LaNiO3 in #74 by PET-OMat-S (machine-learned potential) -> volume of the unit cell 234.6 Å³, number of atoms in the cell 20
Li2NiO3 in C2/m by PET-OMat-S (machine-learned potential) -> volume of the unit cell 194.6 Å³, number of formula units Z 4
wolframite-type MgMoO4 in P2/c by r2SCAN+U -> volume of the unit cell (Z = 2) 130.6 Å³
Co2Mn2Y in #139 by DFT-r2SCAN (remark: doubtful) -> volume of the unit cell 155.5 Å³, number of atoms in the cell 10
Fe2NiSn in #216 by DFT-HSE06 -> volume of the unit cell (16 atoms) 219.1 Å³, volume per atom 13.69 Å³
Be3CdS2Te2 in R3m by DFT-PBE -> volume of the unit cell (hexagonal axes, Z = 3) 513.7 Å³
ordered In0.5Ga0.5S in #186 by r2SCAN+rVV10 -> volume of the unit cell (8 atoms) 191.0 Å³, volume per atom 23.88 Å³
Al2C2Cr3Ti in #156 by DFT-r2SCAN -> volume of the unit cell (Z = 1) 94.88 Å³, volume per atom 11.86 Å³
AsBaPd2Sb in #139 by DFT-r2SCAN -> volume of the unit cell 461.4 Å³, number of formula units Z 4, volume per atom 23.07 Å³
F6FeRb in #148 by r2SCAN+U -> volume of the unit cell (hexagonal axes) 355.4 Å³, number of atoms in the cell 24
elemental manganese in #225 by DFT-PBE -> volume of the unit cell (4 atoms) 42.71 Å³
Ni3CdN in Pm-3m by AM05 -> volume of the unit cell (Z = 1) 54.75 Å³, volume per atom 10.95 Å³
BiFeO6SrTi in #146 by r2SCAN+U -> volume of the unit cell (hexagonal axes, Z = 3) 371.7 Å³
GeRuTi in #194 by DFT (LDA) -> volume of the unit cell (6 atoms) 84.18 Å³, volume per atom 14.03 Å³
ordered Mg0.25Cd0.25Zn0.5Se in #38 by MACE-MPA-0 (machine-learned potential) -> volume of the unit cell (16 atoms) 417.7 Å³
BaCo2MgN2 in #132 by DFT-r2SCAN -> volume of the unit cell 186.8 Å³, number of atoms in the cell 12, volume per atom 15.57 Å³